Compound  Space group  Case  Functional  Remark  Result
wurtzite AlN  P63mc  C on N's site next to Li on Al's site  HSE06  C_N–Li_Al(+2) has rearranged away from the named sites; C_N–Li_Al can rearrange into a lower defect  net magnetic moment of the defect with charge +2 1 μB
InGaZnO4  P2/m  Al on Ga's site next to Sn on Ga's site, an ordered alloy  HSE06  -  net magnetic moment of the defect with charge +1 0 μB
baddeleyite-type hafnium(IV) oxide  -  W-Sr pair (W_Hf–Sr_Hf)  HSE06  the host may rearrange around Sr_Hf–W_Hf(+2)  net magnetic moment of the defect with charge +2 0 μB
monoclinic zirconium(IV) oxide  P2₁/c  Ti-Si pair (Ti_Zr–Si_Zr)  HSE06  the host may rearrange around Si_Zr–Ti_Zr(+3); another spin is within 0.1 eV  net magnetic moment of the defect with charge +3 3 μB
wurtzite gallium mononitride  -  F-C pair (Fᵢ–C_Ga)  HSE06  C_Ga–F_i(+2) can rearrange into a lower defect; C_Ga–F_i can rearrange into a lower defect  net magnetic moment of the defect with charge +2 0 μB
monoclinic gallium sesquioxide  -  Zn-Mg pair (Zn_Ga–Mg_Ga)  HSE06  the host may rearrange around Mg_Ga–Zn_Ga(+1)  net magnetic moment of the defect with charge +1 1 μB
diamond cubic elemental silicon  Fd3̄m  Ge-B pair (Ge_Si–B_Si)  HSE06  -  net magnetic moment of the defect with charge -1 0 μB
β-trisilicon tetranitride  P6₃/m  Si-Ge pair (Si_N–Ge_Si)  HSE06  Ge_Si–Si_N(+1) can rearrange into a lower defect; the host may rearrange around Ge_Si–Si_N(+1); Ge_Si–Si_N can rearrange into a lower defect  net magnetic moment of the defect with charge +1 0 μB
wurtzite beryllium monoxide  -  beryllium divacancy (v_Be–v_Be)  HSE06  v_Be–v_Be(-3) may not be converged; v_Be–v_Be can rearrange into a lower defect  net magnetic moment of the defect with charge -3 1 μB